Simulation summary

MACE-MPA-0 (machine-learned potential) run on Mg3Hf2O7 in Cmc21, orthorhombic finished: conventional cell volume (Z = 4) = 558.1 Å³
HSE06 run on WNbC2 in Pmm2, orthorhombic finished: unit cell volume = 43.24 Å³, number of formula units Z = 1
r²SCAN+rVV10 run on Ba2Ca6Rh in Fm-3m, cubic finished: unit cell volume = 1521 Å³, number of formula units Z = 4
r²SCAN run on Ti4CoAl3 in Cm, monoclinic finished: volume of the conventional unit cell (Z = 2) = 245.5 Å³
optB88-vdW run on gamma-CuTi-type TiAg finished: unit cell volume = 69.35 Å³, number of formula units Z = 2, volume per atom = 17.34 Å³
PBEsol run on ordered Cs2Rb2Zn0.5Hg0.5Bi2 in C2/m, monoclinic finished: cell volume V = 1456 Å³, number of atoms in the cell = 28
SevenNet-l3i5 (machine-learned potential) run on Cs2AgTiF6 in Fm-3m, cubic finished: unit-cell volume = 903.5 Å³, number of atoms in the cell = 40
r²SCAN+rVV10 run on GdYI6 in R-3, rhombohedral finished: cell volume (hexagonal axes) = 986.9 Å³, number of formula units Z = 3
HSE06 run on V8Rh in I4/mmm, tetragonal finished: cell volume V = 233.3 Å³, number of formula units Z = 2
MACE-MPA-0 (machine-learned potential) run on CuAg2Se in C2/m, monoclinic finished: unit cell volume = 295.7 Å³, number of formula units Z = 4
r²SCAN run on Cs2BiGaI6 in Fm-3m, cubic finished: unit cell volume = 1872 Å³, number of atoms in the cell = 40, volume per atom = 46.80 Å³
r²SCAN run on Sc4SeTe2 in R-3m, rhombohedral finished: cell volume V (hexagonal axes, 21 atoms) = 516.2 Å³, volume per atom = 24.58 Å³
r²SCAN run on LiTbW2O8 in P2 finished: unit cell volume (Z = 1) = 148.8 Å³, volume per atom = 12.40 Å³
r²SCAN+rVV10 run on BaCaSi in Pnma finished: volume of the unit cell (12 atoms) = 391.1 Å³
LAK run on ordered In0.8Ga0.2P0.6Sb0.4 in R3m, rhombohedral finished: unit-cell volume (hexagonal axes, 30 atoms) = 889.2 Å³, volume per atom = 29.64 Å³
SevenNet-0 (machine-learned potential) run on AgAlGe2O6 in R-3, rhombohedral finished: unit cell volume (hexagonal axes, 30 atoms) = 392.0 Å³
r²SCAN run on LiSm2YTe5 in C2/m, monoclinic finished: unit cell volume (108 atoms) = 3622 Å³
r²SCAN run on AgTeS in Pmn21 finished: unit-cell volume = 147.3 Å³, number of atoms in the cell = 6
PET-MAD-S 1.6 (machine-learned potential) run on InC in P63/mmc, hexagonal finished: cell volume V (Z = 2) = 64.01 Å³, volume per atom = 16.00 Å³
PBEsol run on TiCo5 in Cm, monoclinic finished: cell volume (12 atoms) = 131.1 Å³, volume per atom = 10.93 Å³
PBE run on TbPtSi in Pnma, orthorhombic finished: cell volume = 227.5 Å³, number of atoms in the cell = 12
HSE06 run on zinc aluminate spinel finished: unit cell volume = 527.5 Å³, number of formula units Z = 8
rVV10 run on HfPt2S2Se4 in C2/m, monoclinic finished: unit cell volume = 408.2 Å³, number of formula units Z = 2
PBEsol run on PbSn3O8 in Cmmm, orthorhombic finished: volume of the unit cell (Z = 2) = 303.4 Å³